[r2SCAN] monoclinic Sr₂UHfP₄ (P2/m, No. 10): magnitude of the spin contribution to the uranium magnetic moment in the presence of SOC = 1.70 μ_B, total spin magnetic moment with spin-orbit coupling = 1.74 μB per formula unit
[r2SCAN+rVV10] monoclinic Rb₃KNp₂Te₆ (C2/m, No. 12): magnitude of the spin contribution to the neptunium magnetic moment in the presence of SOC = 3.08 μ_B
[r2SCAN+rVV10] CsScNpSe5 (Cmcm): magnitude of the spin contribution to the neptunium magnetic moment in the presence of SOC = 2.89 μ_B, total spin magnetic moment with spin-orbit coupling = 2.89 μB per formula unit
[r2SCAN+rVV10] tetragonal Tl₃Re₂NBr₁₀ (I4/mmm, No. 139): magnitude of the spin contribution to the rhenium magnetic moment in the presence of SOC = 0.72 μ_B, magnitude of the spin contribution to the nitrogen magnetic moment in the presence of SOC = 0.25 μ_B
[r2SCAN] orthorhombic TaMnGe (Pnma, No. 62): magnitude of the spin contribution to the tantalum magnetic moment in the presence of SOC = 0.21 μ_B, magnitude of the spin contribution to the manganese magnetic moment in the presence of SOC = 2.49 μ_B, total spin magnetic moment with spin-orbit coupling = 2.16 μB per formula unit
[r2SCAN] PaNpZr2N4 (P2/m): magnitude of the spin contribution to the neptunium magnetic moment in the presence of SOC = 2.72 μ_B
[r2SCAN] tetragonal Ir₂CrGa (P4/mmm, No. 123): magnitude of the spin contribution to the chromium magnetic moment in the presence of SOC = 2.45 μ_B
[r2SCAN] tetragonal Fe₆IrGe (P4/mmm, No. 123): magnitude of the spin contribution to the iron magnetic moment in the presence of SOC = 2.84 μ_B, magnitude of the spin contribution to the iridium magnetic moment in the presence of SOC = 0.92 μ_B, total spin magnetic moment with spin-orbit coupling = 17.31 μB per formula unit
[r2SCAN] Li2Ag3PuO6 (C2/m): magnitude of the spin contribution to the plutonium magnetic moment in the presence of SOC = 1.12 μ_B, total spin magnetic moment with spin-orbit coupling = 0.96 μB per formula unit
[r2SCAN+U] Ba2La3Cu2CmO10 (Amm2): magnitude of the spin contribution to the copper magnetic moment in the presence of SOC = 0.62 μ_B, Cm spin moment magnitude (with SOC) = 6.15 μ_B, total spin magnetic moment with spin-orbit coupling = 4.84 μB per formula unit
[r2SCAN] orthorhombic Hf₃Ti₂Zn (Cmmm, No. 65): magnitude of the spin contribution to the titanium magnetic moment in the presence of SOC = 1.04 μ_B
[r2SCAN] tetragonal UCuPN (P4/nmm, No. 129): magnitude of the spin contribution to the uranium magnetic moment in the presence of SOC = 0.91 μ_B, total spin magnetic moment with spin-orbit coupling = 0.93 μB per formula unit
[r2SCAN] ThPu4H10 (I4/mmm): magnitude of the spin contribution to the plutonium magnetic moment in the presence of SOC = 4.21 μ_B
[r2SCAN] monoclinic Na₃Tl₃RuO₈ (C2/m, No. 12): magnitude of the spin contribution to the ruthenium magnetic moment in the presence of SOC = 1.22 μ_B, total spin magnetic moment with spin-orbit coupling = 1.99 μB per formula unit
[r2SCAN] tetragonal EuNi₂Sb₂ (I4/mmm, No. 139): magnitude of the spin contribution to the europium magnetic moment in the presence of SOC = 6.80 μ_B
[r2SCAN+U] Pu(TeO3)2 (P21/c): magnitude of the spin contribution to the plutonium magnetic moment in the presence of SOC = 3.40 μ_B, total spin magnetic moment with spin-orbit coupling = 3.84 μB per formula unit
[r2SCAN] rhombohedral Am₂BrF₄ (R3̄m, No. 166): magnitude of the spin contribution to the americium magnetic moment in the presence of SOC = 5.72 μ_B, total spin magnetic moment with spin-orbit coupling = 12.70 μB per formula unit
[r2SCAN+rVV10] monoclinic FrTiPo₂ (C2/c, No. 15): magnitude of the spin contribution to the titanium magnetic moment in the presence of SOC = 1.00 μ_B
[r2SCAN] monoclinic Li₂AgUSe₄ (P2/m, No. 10): magnitude of the spin contribution to the uranium magnetic moment in the presence of SOC = 1.46 μ_B
[r2SCAN] monoclinic EuThGe₂O₇ (C2, No. 5): magnitude of the spin contribution to the europium magnetic moment in the presence of SOC = 6.66 μ_B, total spin magnetic moment with spin-orbit coupling = 6.96 μB per formula unit
[r2SCAN] tetragonal NaPuAsO (P4/nmm, No. 129): magnitude of the spin contribution to the plutonium magnetic moment in the presence of SOC = 3.75 μ_B, magnitude of the spin contribution to the arsenic magnetic moment in the presence of SOC = 0.22 μ_B, total spin magnetic moment with spin-orbit coupling = 3.91 μB per formula unit
[r2SCAN+U] BaCeI2Br2 (C2/c): magnitude of the spin contribution to the cerium magnetic moment in the presence of SOC = 1.34 μ_B
[r2SCAN] trigonal Pu₂AsO₂ (P3̄m1, No. 164): magnitude of the spin contribution to the plutonium magnetic moment in the presence of SOC = 3.90 μ_B
[r2SCAN+U] monoclinic Tl₂Cu₃RhF₁₂ (C2/m, No. 12): magnitude of the spin contribution to the copper magnetic moment in the presence of SOC = 0.80 μ_B, magnitude of the spin contribution to the rhodium magnetic moment in the presence of SOC = 0.57 μ_B
[r2SCAN+U+rVV10] TlVCl3 (P63/mmc): magnitude of the spin contribution to the vanadium magnetic moment in the presence of SOC = 2.42 μ_B
[r2SCAN] tetragonal Am₂ReO₅ (I4/m, No. 87): magnitude of the spin contribution to the americium magnetic moment in the presence of SOC = 5.19 μ_B
[r2SCAN] cubic V₆SnSi (Pm3̄, No. 200): magnitude of the spin contribution to the vanadium magnetic moment in the presence of SOC = 0.17 μ_B, total spin magnetic moment with spin-orbit coupling = 1.39 μB per formula unit
[r2SCAN] orthorhombic HfMn₁₀Si₂ (Cmcm, No. 63): magnitude of the spin contribution to the hafnium magnetic moment in the presence of SOC = 0.36 μ_B, total spin magnetic moment with spin-orbit coupling = 4.20 μB per formula unit
[r2SCAN] tetragonal RhPtAu₂ (P4mm, No. 99): magnitude of the spin contribution to the rhodium magnetic moment in the presence of SOC = 0.93 μ_B, magnitude of the spin contribution to the platinum magnetic moment in the presence of SOC = 0.34 μ_B
[r2SCAN] orthorhombic Mn₂Pt₃Cu₃ (Pmmm, No. 47): magnitude of the spin contribution to the manganese magnetic moment in the presence of SOC = 4.02 μ_B
[r2SCAN] Ag2PtO4 (C2/m): magnitude of the spin contribution to the silver magnetic moment in the presence of SOC = 0.21 μ_B, magnitude of the spin contribution to the platinum magnetic moment in the presence of SOC = 0.33 μ_B, total spin magnetic moment with spin-orbit coupling = 1.93 μB per formula unit
[r2SCAN+U] monoclinic HgCrPuO₆ (C2/c, No. 15): magnitude of the spin contribution to the chromium magnetic moment in the presence of SOC = 2.27 μ_B, magnitude of the spin contribution to the plutonium magnetic moment in the presence of SOC = 1.36 μ_B, total spin magnetic moment with spin-orbit coupling = 3.93 μB per formula unit